Calculations on monoclinic TlLu(CO3)2 in #15 with r²SCAN yield an elastic constant (C11) of 96.5 GPa, an elastic constant (C12) of 83.7 GPa, an elastic constant (C13) of 20.4 GPa, an elastic constant (C22) of 153 GPa, an elastic constant (C23) of 6.6 GPa and an elastic constant (C33) of 58.0 GPa.
With r²SCAN, we obtain for orthorhombic AgAu2 in #63 an elastic constant (C44) of 37.1 GPa, an elastic constant (C55) of 35.4 GPa and an elastic constant (C66) of 37.5 GPa.
Calculations on triclinic C6H12N5NaO5 in #2 with r2SCAN+rVV10 yield an elastic constant (C24) of 1.5 GPa, an elastic constant (C25) of 0.3 GPa, an elastic constant (C26) of 1.1 GPa, an elastic constant (C34) of -8.4 GPa, an elastic constant (C35) of -12.1 GPa and an elastic constant (C36) of 1.2 GPa.
With r²SCAN, we obtain for monoclinic Ca2AuZn3 in #8 an elastic constant (C44) of 22.9 GPa, an elastic constant (C55) of 22.6 GPa, an elastic constant (C66) of 22.4 GPa, an elastic constant (C15) of -0.9 GPa, an elastic constant (C25) of 11.2 GPa and an elastic constant (C35) of -1.3 GPa.
Calculations on Ti10MnSb5 in I422 with r²SCAN yield an elastic constant (C11) of 233 GPa, an elastic constant (C12) of 89.7 GPa, an elastic constant (C13) of 56.3 GPa, an elastic constant (C33) of 209 GPa, an elastic constant (C44) of 47.7 GPa and an elastic constant (C66) of 85.8 GPa.
Calculations on monoclinic KNaV4O9·2H2O in #15 with r2SCAN+U yield an elastic constant (C46) of -1.3 GPa.
Calculations on orthorhombic Al5P3S3 in #25 with r²SCAN yield an elastic constant (C11) of 138 GPa, an elastic constant (C12) of 15.4 GPa, an elastic constant (C13) of 41.6 GPa, an elastic constant (C22) of 124 GPa, an elastic constant (C23) of 38.4 GPa and an elastic constant (C33) of 88.5 GPa.
With r²SCAN, we obtain for tetragonal YFeCoP2 in #119 an elastic constant (C11) of 295 GPa, an elastic constant (C12) of 64.8 GPa, an elastic constant (C13) of 80.5 GPa, an elastic constant (C33) of 196 GPa, an elastic constant (C44) of 116 GPa and an elastic constant (C66) of 44.8 GPa.
With r²SCAN, we obtain for orthorhombic La2Au4Zn5 in #69 an elastic constant (C44) of 36.7 GPa, an elastic constant (C55) of 44.6 GPa and an elastic constant (C66) of 33.3 GPa.
Calculations on orthorhombic Y3RuB7 in #63 with r²SCAN yield an elastic constant (C11) of 372 GPa, an elastic constant (C12) of 88.6 GPa, an elastic constant (C13) of 80.7 GPa, an elastic constant (C22) of 337 GPa, an elastic constant (C23) of 80.7 GPa and an elastic constant (C33) of 386 GPa.
Calculations on orthorhombic Ag3Sn in #25 with r²SCAN yield an elastic constant (C44) of 30.1 GPa, an elastic constant (C55) of 15.5 GPa and an elastic constant (C66) of 23.5 GPa.
With r²SCAN, we obtain for rhombohedral Li2ZrTeO6 in #146 an elastic constant (C11) of 247 GPa, an elastic constant (C12) of 49.3 GPa, an elastic constant (C13) of 92.3 GPa, an elastic constant (C33) of 257 GPa, an elastic constant (C44) of 120 GPa and an elastic constant (C14) of -28.1 GPa.